Calculated properties

Ca<sub>2</sub>Al<sub>3</sub>Zr<sub>16</sub>N<sub>21</sub> (R3m, #160) was studied in DFT-r2SCAN, where its volume of the unit cell (hexagonal axes, Z = 3) equals 1522 Å³.
Li<sub>4</sub>(BH<sub>4</sub>)Cl<sub>3</sub> (P6<sub>3</sub>mc, #186) was studied in DFT-r2SCAN, where its volume of the unit cell (Z = 2) equals 346.1 Å³ and its volume per atom equals 14.42 Å³.